First-principles data

TiCo (Cmcm, #63); DFT-PBEsol; volume of the conventional unit cell: 204.9 Å³; number of atoms in the cell: 16; volume per atom: 12.80 Å³
NaCd$_2$InSe$_3$S (Cm, #8); DFT-HSE06; cell volume V (16 atoms): 461.2 Å³; volume per atom: 28.82 Å³
MoAgGa2 (P4/mmm); DFT-HSE06; unit cell volume (Z = 1): 61.51 Å³
Li$_2$Tl$_3$AgIn$_6$Se$_{12}$ (I$\bar{4}$, #82); r²SCAN+rVV10; cell volume: 1352 Å³; number of formula units Z: 2
TlC$_2$O$_2$ (C2/m, #12); DFT-r2SCAN; unit cell volume: 332.0 Å³; number of formula units Z: 4
MgCdPd$_4$Ga$_2$ (P4/mmm, #123); DFT-r2SCAN; unit-cell volume: 122.5 Å³; number of formula units Z: 1; volume per atom: 15.31 Å³
SrZn$_2$Sb$_2$ (P$\bar{3}$m1, #164); PET-OMat-S (machine-learned potential); unit cell volume: 139.8 Å³; number of atoms in the cell: 5
Y$_8$CAs$_3$S$_3$ (R$\bar{3}$m, #166); DFT-r2SCAN; unit cell volume (hexagonal axes, Z = 3): 1062 Å³
ordered MoS$_{1.5}$Te$_{0.5}$ (P3m1, #156); PBE+D3(BJ); conventional cell volume: 225.1 Å³; number of atoms in the cell: 12; volume per atom: 18.76 Å³
tetragonal MnFeAs (P4/nmm); DFT-r2SCAN; volume of the conventional unit cell (6 atoms): 87.78 Å³
Ga$_5$AlSb$_6$ (Pm, #6); DFT (LDA); unit cell volume: 334.6 Å³; number of atoms in the cell: 12
BaSrZrS4 (P21/m); DFT-HSE06; unit cell volume: 414.8 Å³; number of atoms in the cell: 14